Computed values

tetragonal Nb17V6Tc8O16 in P4/mmm
functional: DFT-r2SCAN
total spin moment per formula unit: 0.00 μB

tetragonal Nb2MoGe in P4_2/mmc
functional: DFT-r2SCAN
magnetic moment: 0.00 μB/formula unit

tetragonal FeIr4 in I4/m
functional: HISS
remark: not the ground state
magnetic moment: 4.21 μB per formula unit

FeI2 in P-3m1
functional: r2SCAN+rVV10
remark: other calculations of this phase find no net moment
total spin moment: 4.00 μB/formula unit